Task: estimate the HSE06 result for a complex of an Y-on-Zr substitution and a Sc-on-Hf substitution (YZr–ScHf) in hafnium zirconium oxide HfZrO₄ (space group Pc) (ordered alloy) (remark: the host may rearrange around Sc_Hf–Y_Zr(+1); the host may rearrange around Sc_Hf(+1)).
Answer: binding energy for Sc_Hf• + Y_Zr× ⇌ (Sc_Hf–Y_Zr)• (energy released on pairing) 0.92 eV

Q: What does r2SCAN+rVV10 shifted to the HSE06 gap give for the calcium tin bromide CaSn₂Br₆ (space group C2/m)?
A: The zero-frequency electronic refractive index is 2.21, the high-frequency dielectric constant is 4.88, the index of refraction n for 589 nm light is 2.33, the long-wavelength refractive-index anisotropy is 0.092, the Δn at 589 nm is 0.107 and the Abbe number (νd) is 13.

Task: estimate the HSE06 result for B₂BaO₆Rh (space group R3̄).
Answer: max. abs. magnetic moment per Rh atom (within atomic spheres) 0.56 Bohr magnetons

Q: What does r2SCAN give for Nb6IrGa (space group Pm-3)?
A: The L* value is 84, the CIELAB a* is 2, the CIE 1976 b* coordinate is 3 and the metric chroma C*ab is 3.